Calculated properties

Calculations on BaAg2Ga2 (I4/mmm) with r2SCAN yield an electronic density of states at the Fermi level N(E_F) of 0.45 per eV per atom. Calculations on CdZn2Se3 (Imm2) with PET-MAD-S 1.6+D3(BJ) (machine-learned potential) yield an average lattice thermal conductivity at 300 K of 8.042 W/m·K and an average κ_L at 300 K (isotopically pure) of 8.298 W/m·K. Calculations on orthorhombic VSc2C3 (Pbam, #55) with r2SCAN yield a plasma energy ħω_p of 2.54 eV, a Fermi velocity v_F (rms) of 2.57 ×10⁵ m/s, a resistivity–mean free path product (ρλ) of 21.6 ×10⁻¹⁶ Ω m², a minimum plasma frequency of 2.03 eV, a largest principal plasma frequency of 3.19 eV and a product of bulk resistivity and mean free path (ρ_0λ) along the optimal axis of 13.5 ×10⁻¹⁶ Ω m². With LDA, we obtain for tetragonal TaCd2ScO6 (P4/mmm, #123) a calculated E_g of 0.00 eV. Calculations on trigonal RuAlBaO6 (P312, #149) with r2SCAN shifted to the HSE06 gap yield a calculated offset of the absorption onset above the band gap of 0.08 eV, a direct absorption onset at α = 10 μm⁻¹ of 2.37 eV, a direct optical absorption coefficient α at λ = 589 nm of 8.7 per μm and an ideal solar cell efficiency η (thickness L = 0.5 μm, direct absorption) of 25.2 %. With r2SCAN+U, we obtain for InCrO3 (Pnma) an energy above the hull (EAH) of 39 meV atom⁻¹ and a mass per unit volume of 6.78 g/cm3. Calculations on the 193Ir Mössbauer spectrum of orthorhombic IrCa4Sr (Immm, #71) with r2SCAN yield a chemical isomer shift of Ir relative to iridium metal of 1.72 mm/s. Calculations on rhombohedral Al2Fe5C3 (R-3m, #166) with PBEsol yield a magnetic moment of 0.37 Bohr magnetons per atom. Calculations on orthorhombic BeMo4B3 (Pmm2, #25) with r2SCAN yield a real permittivity ε′ at 633 nm of -2.2 and an imaginary part of the dielectric function at 633 nm of 18. Calculations on triclinic C14H12O5S (P-1, #2) with r2SCAN+rVV10 yield a volume per atom of 9.8 Å³ per atom. With r2SCAN+rVV10, we obtain for monoclinic Mn7Zr6(11-1) surface (C2/m, #12) a surface energy per unit area of 2.03 J/m2. With HSE06, we obtain for P incorporated on the Si sublattice (P_Si) in monoclinic Ho2Si4CN6 (P21/c, #14) (site 4e at 0.5 0.52 0.25) (remark: 4f levels left out) an E(−/+) - E_VBM of 4.04 eV and an E_CBM - E(−/+) of 0.38 eV.